Calculated properties

Within r2SCAN, hexagonal TiFeAs [P-62m] (remark: doubtful: the cells may be in different spin or electronic states, so their differences needn't come from the stated change) is found to have an elastic stiffness c44 of 108.6 GPa.
tetragonal GaAsO4 [I-4] was studied in SevenNet-0 (machine-learned potential), where its elastic stiffness c44 equals 18.65 GPa, its Poisson's ratio (Hill) equals 0.226, its longitudinal sound speed in the polycrystalline material equals 3.480 km s⁻¹, its transverse wave speed cT in a polycrystalline solid equals 2.071 km s⁻¹ and its elastic-constant Debye temperature TD equals 266.0 K.
trigonal SrTa2O6 [P-31m] was studied in PET-OMAD-S (machine-learned potential), where its elastic stiffness c44 equals 36.13 GPa, its Poisson's ratio (Hill) equals 0.310, its longitudinal sound speed in the polycrystalline material equals 4.690 km s⁻¹, its transverse wave speed cT in a polycrystalline solid equals 2.461 km s⁻¹ and its elastic-constant Debye temperature TD equals 337.8 K.
tetragonal Cd2SnGeAs4 [I-42m] was studied in PET-MAD-S 1.6 (machine-learned potential), where its elastic stiffness c44 equals 36.68 GPa, its Poisson's ratio (Hill) equals 0.299, its longitudinal sound speed in the polycrystalline material equals 4.090 km s⁻¹, its transverse wave speed cT in a polycrystalline solid equals 2.191 km s⁻¹ and its elastic-constant Debye temperature TD equals 243.3 K.
Within MACE-MPA-0 (machine-learned potential), rhombohedral BeCd4S4Se [R3m] is found to have an elastic stiffness c44 of 10.59 GPa, a Poisson's ratio (Hill) of 0.390, a longitudinal sound speed in the polycrystalline material of 3.929 km s⁻¹, a transverse wave speed cT in a polycrystalline solid of 1.672 km s⁻¹ and an elastic-constant Debye temperature TD of 193.4 K.
cubic Gd3CoSn [Pm-3m] was studied in r2SCAN, where its elastic stiffness c44 equals 31.44 GPa, its highest spin moment of any atom equals 7.101 μB, its Poisson's ratio (Hill) equals 0.278, its longitudinal sound speed in the polycrystalline material equals 3.468 km s⁻¹, its transverse wave speed cT in a polycrystalline solid equals 1.923 km s⁻¹ and its elastic-constant Debye temperature TD equals 212.6 K.
LiYbCu2P2 [P-3m1] was studied in r2SCAN, where its elastic stiffness c44 equals 50.24 GPa, its Poisson's ratio (Hill) equals 0.239, its longitudinal sound speed in the polycrystalline material equals 4.961 km s⁻¹, its transverse wave speed cT in a polycrystalline solid equals 2.905 km s⁻¹ and its elastic-constant Debye temperature TD equals 391.1 K.
CaFePdSi2 [I-4m2] was studied in PET-OMat-S (machine-learned potential), where its elastic stiffness c44 equals 68.12 GPa, its Poisson's ratio (Hill) equals 0.245, its longitudinal sound speed in the polycrystalline material equals 6.035 km s⁻¹, its transverse wave speed cT in a polycrystalline solid equals 3.505 km s⁻¹ and its elastic-constant Debye temperature TD equals 456.0 K.
Within r2SCAN, cubic LiHfCoGe [F-43m] is found to have an elastic stiffness c44 of 105.7 GPa, a Poisson's ratio (Hill) of 0.252, a longitudinal sound speed in the polycrystalline material of 5.247 km s⁻¹, a transverse wave speed cT in a polycrystalline solid of 3.020 km s⁻¹ and an elastic-constant Debye temperature TD of 420.6 K.
rhombohedral AlGaAsSb [R3m] was studied in PBEsol, where its elastic stiffness c44 equals 29.66 GPa, its Poisson's ratio (Hill) equals 0.264, its calculated Vickers hardness (empirical relation) equals 4.906 GPa, its longitudinal sound speed in the polycrystalline material equals 4.652 km s⁻¹, its transverse wave speed cT in a polycrystalline solid equals 2.634 km s⁻¹ and its elastic-constant Debye temperature TD equals 294.3 K.
hexagonal Sc2Co3Al [P63/mmc] (with the lattice vectors of Sc2Co3In) was studied in PET-OMat-S (machine-learned potential) (remark: doubtful: it relaxed to a cell whose proportions differ from the given one's by over 8%), where its elastic stiffness c44 equals 24.50 GPa and its Poisson's ratio (Hill) equals 0.320.
Within PET-OMAD-S (machine-learned potential), tetragonal Ba2TeH2 [I4/mmm] is found to have an elastic stiffness c44 of 16.37 GPa, a Poisson's ratio (Hill) of 0.220, a longitudinal sound speed in the polycrystalline material of 3.431 km s⁻¹, a transverse wave speed cT in a polycrystalline solid of 2.056 km s⁻¹ and an elastic-constant Debye temperature TD of 229.5 K.
Within PET-OMat-S (machine-learned potential), tetragonal Ni5CdAs [P4/mmm] is found to have an elastic stiffness c44 of 59.45 GPa, a Poisson's ratio (Hill) of 0.357, a longitudinal sound speed in the polycrystalline material of 4.976 km s⁻¹, a transverse wave speed cT in a polycrystalline solid of 2.343 km s⁻¹ and an elastic-constant Debye temperature TD of 332.8 K.
Within MACE-MPA-0 (machine-learned potential), tetragonal Cd2GeO4 [I4/mmm] is found to have an elastic stiffness c44 of 59.28 GPa, a Poisson's ratio (Hill) of 0.330, a longitudinal sound speed in the polycrystalline material of 5.542 km s⁻¹, a transverse wave speed cT in a polycrystalline solid of 2.793 km s⁻¹ and an elastic-constant Debye temperature TD of 407.6 K.
Within MACE-MPA-0 (machine-learned potential), Ni2Ir4GaAl [P4/mmm] is found to have an elastic stiffness c44 of 121.5 GPa, a Poisson's ratio (Hill) of 0.385, a longitudinal sound speed in the polycrystalline material of 4.767 km s⁻¹, a transverse wave speed cT in a polycrystalline solid of 2.063 km s⁻¹ and an elastic-constant Debye temperature TD of 292.7 K.
tetragonal VMo [P4/nmm] was studied in MACE-MPA-0 (machine-learned potential), where its elastic stiffness c44 equals 46.68 GPa, its Poisson's ratio (Hill) equals 0.375, its longitudinal sound speed in the polycrystalline material equals 6.504 km s⁻¹, its transverse wave speed cT in a polycrystalline solid equals 2.910 km s⁻¹ and its elastic-constant Debye temperature TD equals 399.1 K.
Within PET-OMAD-S (machine-learned potential), tetragonal Ba2MgZn3Si4 [P-4m2] is found to have an elastic stiffness c44 of 50.99 GPa and a Poisson's ratio (Hill) of 0.229.
Zr6CuTe2 [P-62m] was studied in PET-MAD-S 1.6 (machine-learned potential), where its elastic stiffness c44 equals 65.45 GPa, its Poisson's ratio (Hill) equals 0.282, its longitudinal sound speed in the polycrystalline material equals 5.053 km s⁻¹, its transverse wave speed cT in a polycrystalline solid equals 2.782 km s⁻¹ and its elastic-constant Debye temperature TD equals 331.9 K.
Within PET-OMAD-S (machine-learned potential), tetragonal Ga4PAs2Sb [P-4m2] is found to have an elastic stiffness c44 of 45.91 GPa, a Poisson's ratio (Hill) of 0.261, a calculated Vickers hardness (empirical relation) of 5.356 GPa, a longitudinal sound speed in the polycrystalline material of 4.607 km s⁻¹, a transverse wave speed cT in a polycrystalline solid of 2.620 km s⁻¹ and an elastic-constant Debye temperature TD of 303.3 K.
Within MACE-MPA-0 (machine-learned potential), tetragonal MoCo2Pt [I4/mmm] is found to have an elastic stiffness c44 of 177.2 GPa, a Poisson's ratio (Hill) of 0.287, a longitudinal sound speed in the polycrystalline material of 5.856 km s⁻¹, a transverse wave speed cT in a polycrystalline solid of 3.200 km s⁻¹ and an elastic-constant Debye temperature TD of 452.3 K.
cubic Ti5Ru3 [Im-3m] was studied in r2SCAN, where its elastic stiffness c44 equals 75.63 GPa, its highest spin moment of any atom equals 1.272 μB, its Poisson's ratio (Hill) equals 0.299, its longitudinal sound speed in the polycrystalline material equals 6.401 km s⁻¹, its transverse wave speed cT in a polycrystalline solid equals 3.424 km s⁻¹ and its elastic-constant Debye temperature TD equals 461.9 K.
Within PET-MAD-S 1.6 (machine-learned potential), tetragonal CaRhAsF [P4/nmm] is found to have an elastic stiffness c44 of 39.71 GPa, a Poisson's ratio (Hill) of 0.275, a longitudinal sound speed in the polycrystalline material of 4.751 km s⁻¹, a transverse wave speed cT in a polycrystalline solid of 2.649 km s⁻¹ and an elastic-constant Debye temperature TD of 344.7 K.
trigonal Hg6SSeTe4 [P3m1] was studied in MACE-MPA-0 (machine-learned potential), where its elastic stiffness c44 equals 11.29 GPa, its Poisson's ratio (Hill) equals 0.337, its longitudinal sound speed in the polycrystalline material equals 2.708 km s⁻¹, its transverse wave speed cT in a polycrystalline solid equals 1.343 km s⁻¹ and its elastic-constant Debye temperature TD equals 138.0 K.
Within PET-OMat-S (machine-learned potential), rhombohedral MgGaSbS [R3m] is found to have an elastic stiffness c44 of 16.55 GPa, a Poisson's ratio (Hill) of 0.296, a longitudinal sound speed in the polycrystalline material of 4.446 km s⁻¹, a transverse wave speed cT in a polycrystalline solid of 2.394 km s⁻¹ and an elastic-constant Debye temperature TD of 265.6 K.
Within MACE-MPA-0 (machine-learned potential), ZrAu6Al [P4/mmm] is found to have an elastic stiffness c44 of 19.65 GPa, a Poisson's ratio (Hill) of 0.447, a longitudinal sound speed in the polycrystalline material of 3.130 km s⁻¹, a transverse wave speed cT in a polycrystalline solid of 0.970 km s⁻¹ and an elastic-constant Debye temperature TD of 125.4 K.
rhombohedral LaCr2AlO6 [R3] was studied in r2SCAN (remark: not the ground state), where its elastic stiffness c44 equals 94.61 GPa, its highest spin moment of any atom equals 2.553 μB, its Poisson's ratio (Hill) equals 0.287, its longitudinal sound speed in the polycrystalline material equals 7.615 km s⁻¹, its transverse wave speed cT in a polycrystalline solid equals 4.161 km s⁻¹ and its elastic-constant Debye temperature TD equals 625.5 K.
Within EAM (force field), Co5PdNi2 [R3m] is found to have an elastic stiffness c44 of 54.39 GPa, a Poisson's ratio (Hill) of 0.342, a longitudinal sound speed in the polycrystalline material of 5.269 km s⁻¹, a transverse wave speed cT in a polycrystalline solid of 2.580 km s⁻¹ and an elastic-constant Debye temperature TD of 380.2 K.
Within PET-OMat-S (machine-learned potential), Nb2RhAl3 [P63/mmc] is found to have an elastic stiffness c44 of 103.0 GPa, a highest Γ-point phonon frequency of the simulation cell of 499.5 1/cm, a Poisson's ratio (Hill) of 0.241, a longitudinal sound speed in the polycrystalline material of 6.547 km s⁻¹, a transverse wave speed cT in a polycrystalline solid of 3.824 km s⁻¹ and an elastic-constant Debye temperature TD of 504.4 K.
hexagonal Zr3Cu2NiGa3 [P-62m] was studied in PET-OMat-S (machine-learned potential), where its elastic stiffness c44 equals 89.39 GPa, its Poisson's ratio (Hill) equals 0.280, its longitudinal sound speed in the polycrystalline material equals 5.205 km s⁻¹, its transverse wave speed cT in a polycrystalline solid equals 2.877 km s⁻¹ and its elastic-constant Debye temperature TD equals 376.8 K.
trigonal Al6P4AsSb [P3m1] was studied in PET-OMAD-S (machine-learned potential), where its elastic stiffness c44 equals 25.07 GPa, its Poisson's ratio (Hill) equals 0.309, its calculated Vickers hardness (empirical relation) equals 4.798 GPa, its longitudinal sound speed in the polycrystalline material equals 6.171 km s⁻¹, its transverse wave speed cT in a polycrystalline solid equals 3.243 km s⁻¹ and its elastic-constant Debye temperature TD equals 384.8 K.
Nb4WMo3 [P4/mmm] was studied in PET-MAD-S 1.6 (machine-learned potential), where its elastic stiffness c44 equals 50.51 GPa, its Poisson's ratio (Hill) equals 0.324, its longitudinal sound speed in the polycrystalline material equals 4.742 km s⁻¹, its transverse wave speed cT in a polycrystalline solid equals 2.421 km s⁻¹ and its elastic-constant Debye temperature TD equals 314.6 K.
Within SevenNet-l3i5 (machine-learned potential), Pb7S5Se2 [R-3m] is found to have an elastic stiffness c44 of 35.37 GPa, a Poisson's ratio (Hill) of 0.296, a longitudinal sound speed in the polycrystalline material of 3.312 km s⁻¹, a transverse wave speed cT in a polycrystalline solid of 1.781 km s⁻¹ and an elastic-constant Debye temperature TD of 195.1 K.